compound & symmetry & method & formation energy per atom [eV/atom] \\
\hline
orthorhombic AlMoIrRh intermetallic & Pmmm & DFT (LDA) & -0.29 \\